DFT results

formula & symmetry & method & remark & result \\
\hline
orthorhombic Pt14RhSb & Cmmm & r2SCAN & - & volume of the unit cell 502.1 Å³; number of atoms in the cell 32; volume per atom 15.69 Å³ \\
trigonal Be2Co3P & P-3m1 & PBE & - & volume of the unit cell 54.78 Å³; number of formula units Z 1 \\
monoclinic WSnO5 & Pm & PBE & - & volume of the unit cell 97.95 Å³; number of formula units Z 1; volume per atom 13.99 Å³ \\
monoclinic Pt3Ta & P21/m & r2SCAN+D3 & - & volume of the unit cell (16 atoms) 246.2 Å³; volume per atom 15.39 Å³ \\
orthorhombic In3AgAu3Sb2 & C2221 & SevenNet-0 (machine-learned potential) & - & volume of the unit cell (36 atoms) 897.5 Å³ \\
orthorhombic PuHgRbSe3 & Cmcm & r2SCAN+rVV10 & - & volume of the unit cell 721.4 Å³; number of atoms in the cell 24 \\
tetragonal SnS2 (tin(IV) sulfide) & P42/nmc & rVV10 & - & volume of the unit cell 157.8 Å³; number of atoms in the cell 6 \\
WIr2 & P21/m & r2SCAN & - & volume of the unit cell (18 atoms) 263.3 Å³ \\
Al2VS4 & P-3m1 & r2SCAN+rVV10 & - & volume of the unit cell 139.7 Å³; number of atoms in the cell 7 \\
Y2ZnCo3 & R-3m & MS1 & doubtful: it relaxed to a cell whose proportions differ from the given one's by over 8% & volume of the unit cell (hexagonal axes) 299.9 Å³; number of formula units Z 3 \\
orthorhombic PbSnHf2Si4O16 & Imm2 & SevenNet-l3i5 (machine-learned potential) & - & volume of the unit cell (Z = 2) 500.4 Å³; volume per atom 10.43 Å³ \\
tetragonal Pa2YC3 & I41/amd & r2SCAN & - & volume of the unit cell (48 atoms) 795.4 Å³ \\
hexagonal RhCu3 & P63/mmc & r2SCAN & - & volume of the unit cell 97.45 Å³; number of atoms in the cell 8; volume per atom 12.18 Å³ \\
rhombohedral NiV3Ti2 & R-3m & PET-OMat-S (machine-learned potential) & - & volume of the unit cell (hexagonal axes) 257.2 Å³; number of atoms in the cell 18; volume per atom 14.29 Å³ \\
SnGe2SiS8 & P-4 & PBEsol & - & volume of the unit cell (12 atoms) 288.6 Å³; volume per atom 24.05 Å³ \\
Sc6MnSb2 & P-62m & r2SCAN & - & volume of the unit cell 205.7 Å³; number of atoms in the cell 9; volume per atom 22.85 Å³ \\
trigonal AlHgCsCl6 & P312 & PBEsol & - & volume of the unit cell (9 atoms) 282.8 Å³ \\
cubic LaSi2 (lanthanum disilicide) & P4332 & rVV10 & - & volume of the unit cell (12 atoms) 272.3 Å³ \\
tetragonal InAuNi2 & P4/mmm & WC & - & volume of the unit cell 57.56 Å³; number of formula units Z 1 \\
monoclinic AlGaB2P4 & Pm & HSE06 & - & volume of the unit cell 126.9 Å³; number of atoms in the cell 8 \\
ZnAu2PbSn2 & R3m & LDA & - & volume of the unit cell (hexagonal axes, Z = 3) 418.2 Å³ \\
tetragonal HgCa2P2 & I4/mmm & BLYP & - & volume of the unit cell (10 atoms) 288.7 Å³ \\
cubic AcKTe2 & Fm-3m & r2SCAN+rVV10 & - & volume of the unit cell 541.9 Å³; number of atoms in the cell 16 \\
tetragonal Cu4SrBaO4 & I-4m2 & r2SCAN & - & volume of the unit cell 311.6 Å³; number of formula units Z 2 \\
tetragonal Al3Rh4Mg & P4/mmm & r2SCAN & - & volume of the unit cell (Z = 1) 108.2 Å³; volume per atom 13.52 Å³ \\
monoclinic W2ScLaC3 & Cm & r2SCAN & - & volume of the unit cell 209.6 Å³; number of atoms in the cell 14 \\
tetragonal InEuLi4 & I4/mmm & r2SCAN & - & volume of the unit cell 330.8 Å³; number of formula units Z 2; volume per atom 27.57 Å³ \\
monoclinic Rb2U2O7 (rubidium diuranate) & C2/m & r2SCAN & - & volume of the unit cell (Z = 2) 411.4 Å³ \\
tetragonal CdHf2 & I4/mmm & rVV10 & - & volume of the unit cell 132.7 Å³; number of atoms in the cell 6 \\
SrFePbBi & I4/mmm & MACE-MPA-0 (machine-learned potential) & - & volume of the unit cell (16 atoms) 453.3 Å³; volume per atom 28.33 Å³ \\
tetragonal TiHfSr2O6 & I4/m & MACE-MPA-0 (machine-learned potential) & - & volume of the unit cell 261.7 Å³; number of atoms in the cell 20 \\
rhombohedral AlScN2 & R-3m & SevenNet-0 (machine-learned potential) & - & volume of the unit cell (hexagonal axes) 241.0 Å³; number of atoms in the cell 24; volume per atom 10.04 Å³ \\